DFT results

* hexagonal vanadium(II) selenide (space group #194): r2SCAN meta-GGA gravimetric heat capacity (T = 300 K) 0.365 kJ/(kg K)